Cd2Sn2Sb3As (C2)
functional: HSE06 with spin–orbit coupling
intrinsic Seebeck coefficient along the direction of highest electrical conductivity at room temperature: -84 μV K⁻¹
intrinsic Seebeck coefficient along the direction of highest electrical conductivity at 600 K: -68 μV K⁻¹
intrinsic Seebeck coefficient along the direction of highest electrical conductivity at 900 K: -61 μV K⁻¹
zero-doping Seebeck coefficient at room temperature in the second most conductive principal direction: -97 μV K⁻¹
zero-doping Seebeck coefficient at 600 K in the second most conductive principal direction: -75 μV K⁻¹
zero-doping Seebeck coefficient at 900 K in the second most conductive principal direction: -73 μV K⁻¹

SrYCuSe2S (Cmcm)
functional: r2SCAN with spin–orbit coupling
intrinsic Seebeck coefficient along the a axis at 900 K: -384 μV K⁻¹
Seebeck coefficient Sb of the undoped material at 900 K: -273 μV K⁻¹
intrinsic Seebeck coefficient along the c axis at 900 K: -294 μV K⁻¹

silver palladium oxide (Ag2PdO2) (Immm)
functional: r2SCAN with spin–orbit coupling
remark: The undoped crystal's own electrons and holes change the coefficient by 10 μV/K or more up to 10¹⁸ per cm³ at 300 K, up to 10²⁰ at 600 K and up to 10²⁰ at 900 K, and the second set's often at heavier doping and lower temperature too. Those values, of which some even have their sign reversed, hang on the gap, and on giving electrons and holes the same relaxation time. r2SCAN usually makes a gap too narrow. HSE06 gives these bands a gap of 1.10 eV
S_undoped(300 K): -13 μV K⁻¹
S_undoped(600 K): -50 μV K⁻¹
S_undoped(900 K): -65 μV K⁻¹

Ag2ZnGeSe4 (I-4)
functional: HSE06 with spin–orbit coupling
intrinsic Seebeck coefficient along the a axis at 900 K: -490 μV K⁻¹
intrinsic Seebeck coefficient along the c axis at 900 K: -497 μV K⁻¹

Hg4Se3S (Pmn21)
functional: r2SCAN with spin–orbit coupling
remark: The undoped crystal's own electrons and holes change the coefficient by 10 μV/K or more up to 10¹⁹ per cm³ at 300 K, up to 10²⁰ at 600 K and up to 10²⁰ at 900 K, and the second set's often at heavier doping and lower temperature too. Those values, of which some even have their sign reversed, hang on the gap, and on giving electrons and holes the same relaxation time. r2SCAN usually makes a gap too narrow. HSE06 gives these bands a gap of 0.01 eV
S_undoped(300 K): -82 μV K⁻¹
S_undoped(600 K): -70 μV K⁻¹
S_undoped(900 K): -63 μV K⁻¹

scandium telluride (Sc2Te3) (P21/m)
functional: r2SCAN with spin–orbit coupling
remark: The undoped crystal's own electrons and holes change the coefficient by 10 μV/K or more up to 10¹⁸ per cm³ at 300 K, up to 10¹⁹ at 600 K and up to 10²⁰ at 900 K, and the second set's often at heavier doping and lower temperature too. Those values hang on the gap, and on giving electrons and holes the same relaxation time. r2SCAN usually makes a gap too narrow. HSE06 gives these bands a gap of 0.56 eV
intrinsic Seebeck coefficient along the direction of highest electrical conductivity at room temperature: 140 μV K⁻¹
intrinsic Seebeck coefficient along the direction of highest electrical conductivity at 900 K: -22 μV K⁻¹
zero-doping Seebeck coefficient at 900 K in the second most conductive principal direction: 12 μV K⁻¹

SiTe (Cm)
functional: r2SCAN with spin–orbit coupling
remark: The undoped crystal's own electrons and holes change the coefficient by 10 μV/K or more up to 10¹⁸ per cm³ at 600 K and up to 10¹⁹ at 900 K, and the second set's often at heavier doping and lower temperature too. Those values, of which some even have their sign reversed, hang on the gap, and on giving electrons and holes the same relaxation time. r2SCAN usually makes a gap too narrow. HSE06 gives these bands a gap of 0.92 eV
intrinsic Seebeck coefficient along the direction of highest electrical conductivity at 600 K: -81 μV K⁻¹
intrinsic Seebeck coefficient along the direction of highest electrical conductivity at 900 K: -79 μV K⁻¹
zero-doping Seebeck coefficient at room temperature in the second most conductive principal direction: -302 μV K⁻¹
zero-doping Seebeck coefficient at 600 K in the second most conductive principal direction: -133 μV K⁻¹
zero-doping Seebeck coefficient at 900 K in the second most conductive principal direction: -61 μV K⁻¹

2H-WS2 (P63/mmc)
functional: HSE06 with spin–orbit coupling
intrinsic Seebeck coefficient along the a axis at 900 K: -203 μV K⁻¹

AgBiZnO4 (Imma)
functional: HSE06 with spin–orbit coupling
intrinsic Seebeck coefficient along the a axis at room temperature: -476 μV K⁻¹
intrinsic Seebeck coefficient along the a axis at 600 K: -251 μV K⁻¹
intrinsic Seebeck coefficient along the a axis at 900 K: -185 μV K⁻¹
Seebeck coefficient Sb of the undoped material at room temperature: -498 μV K⁻¹
Seebeck coefficient Sb of the undoped material at 600 K: -256 μV K⁻¹
Seebeck coefficient Sb of the undoped material at 900 K: -190 μV K⁻¹

AgCu2PS4 (Pmn21)
functional: r2SCAN with spin–orbit coupling
intrinsic Seebeck coefficient along the a axis at 900 K: -193 μV K⁻¹
Seebeck coefficient Sb of the undoped material at 900 K: -93 μV K⁻¹
intrinsic Seebeck coefficient along the c axis at 900 K: -409 μV K⁻¹

RhAsP (P21/c)
functional: HSE06 with spin–orbit coupling
intrinsic Seebeck coefficient along the direction of highest electrical conductivity at 600 K: 559 μV K⁻¹
intrinsic Seebeck coefficient along the direction of highest electrical conductivity at 900 K: 381 μV K⁻¹
zero-doping Seebeck coefficient at 600 K in the second most conductive principal direction: 619 μV K⁻¹
zero-doping Seebeck coefficient at 900 K in the second most conductive principal direction: 423 μV K⁻¹
intrinsic thermopower along the third most conductive direction at 600 K: -171 μV K⁻¹
intrinsic thermopower along the third most conductive direction at 900 K: -64 μV K⁻¹

calcium zinc silicide (CaZnSi) (P63/mmc)
functional: HSE06 with spin–orbit coupling
S_undoped(300 K): -22 μV K⁻¹
S_undoped(600 K): -21 μV K⁻¹
S_undoped(900 K): -19 μV K⁻¹